DFT results

Ta$_{4}$Pt$_{3}$Te$_{6}$S$_{8}$ (#147) by r2SCAN meta-GGA -> volume of the conventional unit cell 989.5 Å³, number of formula units Z 2
aluminum indium oxide AlInO$_{3}$ (#167) by SevenNet-0 (machine-learned potential) -> volume of the conventional unit cell (hexagonal axes, Z = 6) 309.9 Å³, volume per atom 10.33 Å³
Mg-Cu-In compound Mg$_{3}$Cu$_{2}$In (#123) by r2SCAN meta-GGA -> volume of the conventional unit cell (6 atoms) 106.0 Å³, volume per atom 17.67 Å³
Mg-Mn-Sn compound MgMnSn (#129) by r2SCAN meta-GGA -> volume of the conventional unit cell (6 atoms) 125.7 Å³, volume per atom 20.95 Å³
gadolinium chromium molybdenum oxide Gd$_{2}$CrMo$_{2}$O$_{12}$ (#32) by r2SCAN meta-GGA -> volume of the conventional unit cell (68 atoms) 1130 Å³
SnP$_{4}$O$_{11}$ (#12) by r2SCAN+rVV10 -> volume of the conventional unit cell 903.7 Å³, number of formula units Z 4, volume per atom 14.12 Å³
Ni-Pd compound NiPd (#166) by PET-OMat-S (machine-learned potential) -> volume of the conventional unit cell (hexagonal axes, 6 atoms) 79.54 Å³
cesium indium gallium selenide Cs$_{2}$InGaSe$_{4}$ (#5) by optB88-vdW -> volume of the conventional unit cell 567.8 Å³, number of atoms in the cell 16
Al$_{3}$PSb$_{2}$ (#119) by DFT (PBE) -> volume of the conventional unit cell (Z = 2) 323.8 Å³
La2Pd2GeAs (P-6m2) by r2SCAN meta-GGA -> volume of the conventional unit cell 137.0 Å³, number of formula units Z 1, volume per atom 22.83 Å³
caesium zirconate (#63) by r2SCAN+rVV10 -> volume of the conventional unit cell 510.7 Å³, number of atoms in the cell 24
VOF (R-3) by DFT (PBEsol) -> volume of the conventional unit cell (hexagonal axes, 54 atoms) 573.2 Å³
alluaudite-type NaMn$_{3}$(HPO$_{4}$)$_{2}$(PO$_{4}$) by r2SCAN+U -> volume of the conventional unit cell (Z = 4) 914.8 Å³
yttrium palladium cadmium germanide YPdCdGe$_{2}$ (#119) by r2SCAN+SOC -> volume of the conventional unit cell (10 atoms) 194.2 Å³, volume per atom 19.42 Å³
Cu$_{2}$Ge$_{3}$Te$_{2}$I$_{4}$ (#164) by r2SCAN meta-GGA -> volume of the conventional unit cell (11 atoms) 330.0 Å³
rubidium lithium niobium oxide RbLiNb$_{2}$O$_{6}$ (#155) by MACE-MPA-0 (machine-learned potential) -> volume of the conventional unit cell (hexagonal axes) 387.9 Å³, number of formula units Z 3, volume per atom 12.93 Å³